First-principles data

AgAu2 [Immm] by r²SCAN -> volume per atom 17.4 Å³/atom
SnHgSTe [No. 12] by PBEsol -> frequency of the lowest Γ-point optical mode (negative values denote imaginary frequencies) -30.33 cm^-1
TaNbPd2B2 [Amm2] by r²SCAN -> DOS at EF with SOC 0.40 per eV per atom
germanium ditelluride (GeTe2) [No. 122] by r²SCAN -> mass density 5.04 g/cc, formation energy with respect to competing phases 8 meV atom⁻¹, atomization energy per atom 2.85 eV per atom
chalcopyrite MgGeP2(110)/cubic AlP(110) heterostructure by HSE06 (remark: not checked against measurements) -> valence band discontinuity ΔEv (positive if higher in MgGeP2) 0.21 eV, conduction band discontinuity ΔEc (positive if higher in MgGeP2) 0.04 eV
2H-tungsten telluride [No. 194], at 3 GPa by rev-vdW-DF2 -> median energy of optical excitations 3.280 eV
Ni3PdTi2HfAs4 [No. 6] by MS-B86bl -> volume per atom 15.4 Å³/atom
Pt3MnBa2Sb4 [No. 115] by r²SCAN+rVV10 -> mean atoms-in-molecules (AIM) basin volume for Ba 25.4 Å3, mean atoms-in-molecules (AIM) basin volume for Mn 15.6 Å3, mean atoms-in-molecules (AIM) basin volume for Pt 25.7 Å3, mean atoms-in-molecules (AIM) basin volume for Sb 24.9 Å3